First-principles data

tetragonal Ir₂CrTi₃ in #123 by r²SCAN -> density of states at the Fermi energy including spin-orbit interaction 0.55 per eV per atom, E_coh (SOC) 5.70 eV per atom
monoclinic HfNp₂Na₃S₆ in #12 by r²SCAN -> density of states at the Fermi energy including spin-orbit interaction 0.42 per eV per atom
tetragonal Ir₄La₂Ge₃P in #115 by r²SCAN -> density of states at the Fermi energy including spin-orbit interaction 0.38 per eV per atom
monoclinic Pt₂RhRuLa₈ in #10 by r²SCAN -> density of states at the Fermi energy including spin-orbit interaction 0.80 per eV per atom, E_coh (SOC) 5.00 eV per atom
tetragonal SnRh₄Y₂Ge₃ in #115 by r²SCAN -> density of states at the Fermi energy including spin-orbit interaction 0.50 per eV per atom
tetragonal Bi₂SrBa₂ in #127 by r²SCAN+rVV10 -> density of states at the Fermi energy including spin-orbit interaction 0.17 per eV per atom
monoclinic Ac₂Ce₃LaN₆ in #12 by r²SCAN -> density of states at the Fermi energy including spin-orbit interaction 0.62 per eV per atom
Ti3TaGe2C2 in P3m1 by r²SCAN -> density of states at the Fermi energy including spin-orbit interaction 0.39 per eV per atom
tetragonal AlOs₂Sc₃ in #123 by r²SCAN -> density of states at the Fermi energy including spin-orbit interaction 0.50 per eV per atom, E_coh (SOC) 5.70 eV per atom
Pd5AgTe in P4/mmm by r²SCAN -> density of states at the Fermi energy including spin-orbit interaction 0.39 per eV per atom
orthorhombic Sn₃Zn₅Ba₂ in #72 by r²SCAN -> density of states at the Fermi energy including spin-orbit interaction 0.33 per eV per atom
Ba2InTeS5 in Cmc21 by r²SCAN+rVV10 -> density of states at the Fermi energy including spin-orbit interaction 0.07 per eV per atom